Computed values

Calculations on CsK3SSe in R3m with PET-OMAD-S (machine-learned potential) yield an energy of mixing from Cs4SSe and K4SSe in the R-3m structure of 15.47 meV/atom.